1. Sr2La2MgTi3O12 in P1, triclinic: DFT-r2SCAN r2SCAN gap without SOC 2.54 eV